Simulation summary

compound; space group; functional; cell volume (Z = 4) [Å³]
BaKP; F-43m, No. 216; CAM-B3LYP; 451.0